Simulation summary

YCo3Si in P4/nmm / DFT (r2SCAN) / conventional cell volume (10 atoms) 150.8 Å³
SrPd5Si in P4/mmm / DFT (r2SCAN) / volume of the unit cell (Z = 1) 119.8 Å³ / volume per atom 17.11 Å³